r2SCAN meta-GGA gives the (0 0 1) monoclinic Cr2P5O16 surface in P2/c (terminated by O over O and P) a moment within spheres of topmost atoms (Cr) of 2.06 μB.
r2SCAN meta-GGA predicts that the (0 0 1) orthorhombic Gd2ZrO5 surface in Cmcm (terminated by Gd over O) has a moment within spheres of topmost atoms (Gd) of 6.76 μB.
r2SCAN+U gives the (0 0 1) monoclinic LiCrP2O7 surface in P21 (terminated by O over PO and O) a moment within spheres of topmost atoms (Cr) of 2.34 μB.
r2SCAN+U+rVV10 predicts that the (013) surface of MnMoTeO6 in P21212 (ending in half a plane of O over half a plane of Te, O (out of MnO2), half a plane of O, Mo, half a plane of O, half a plane of O, half a plane of O, MnO (out of MnO2), half a plane of Te, MnO2, half a plane of O and Mo) has a moment within spheres of topmost atoms (Mn) of 4.10 μB.
r2SCAN meta-GGA predicts that the (11-2) surface of Co2Pt in C2/m (ending in Co2Pt over Co2Pt) has a moment within spheres of topmost atoms (Pt) of 0.35 μB and a moment within spheres of topmost atoms (Co) of 2.14 μB.
r2SCAN meta-GGA predicts that the (10-10) hexagonal PrVGe3 surface in P63/mmc (terminated by Ge over Pr) (remark: 4f moments left out) has a moment within spheres of topmost atoms (V) of 1.19 μB.
r2SCAN meta-GGA predicts that the (1 1 0) tetragonal ErMn4Al8 surface in I4/mmm (terminated by half a plane of Mn over 2 Al) (remark: 4f moments left out) has a moment within spheres of topmost atoms (Mn) of 3.85 μB.
r2SCAN+U gives the (1 1 0) orthorhombic V2SiO4 surface in Pnma (terminated by 2 O over SiO, O, V and 2 V) a moment within spheres of topmost atoms (V) of 2.14 μB.
r2SCAN meta-GGA predicts that the (1 0 0) pyrite-type RuO2 surface (terminated by O over Ru) has a moment within spheres of topmost atoms (Ru) of 0.68 μB.
r2SCAN meta-GGA predicts that the (010) surface of BaMnO2Se in Cmcm (ending in Se over Ba) has a moment within spheres of topmost atoms (Mn) of 2.58 μB.
r2SCAN meta-GGA predicts that the (1 0 0) tetragonal CeOs4B4 surface in P42/n (terminated by half a plane of Ce over Os) has a moment within spheres of topmost atoms (Ce) of 0.99 μB.
r2SCAN meta-GGA gives the (10-10) surface of Cr6C2N in P-31m (ending in half a plane of Cr2N over Cr2C) a moment within spheres of topmost atoms (Cr) of 2.25 μB.